{"compound": "LiFeSiO4", "space_group": "I-4", "method": "r2SCAN+U", "conventional cell volume (Z = 2) [Å³]": 170.5, "volume per atom [Å³]": 12.18}
{"compound": "Ag2HgSnS2Te2", "space_group": "Fmm2", "method": "r2SCAN", "conventional cell volume [Å³]": 932.7, "number of formula units Z": 4}
{"compound": "Li5NiSi2O8", "space_group": "C2", "method": "PBE+U", "conventional cell volume (Z = 2) [Å³]": 340.8, "volume per atom [Å³]": 10.65}
{"compound": "monoclinic KRb3Tl2I6", "space_group": "No. 5", "method": "PET-MAD-S 1.6 (machine-learned potential)", "conventional cell volume (24 atoms) [Å³]": 1133}
{"compound": "hexagonal TaAg5", "space_group": "No. 189", "method": "EAM (force field)", "conventional cell volume (6 atoms) [Å³]": 104.2}
{"compound": "kesterite CZTSe", "space_group": "No. 82", "method": "HSE06", "conventional cell volume (Z = 2) [Å³]": 375.1, "volume per atom [Å³]": 23.45}
{"compound": "trigonal Hg2ZnS2Se", "space_group": "No. 156", "method": "r2SCAN", "conventional cell volume [Å³]": 149.1, "number of atoms in the cell": 6, "volume per atom [Å³]": 24.85}
{"compound": "tetragonal MgSeO4 (magnesium selenate)", "space_group": "No. 82", "method": "r2SCAN", "conventional cell volume [Å³]": 221.5, "number of formula units Z": 2, "volume per atom [Å³]": 18.45}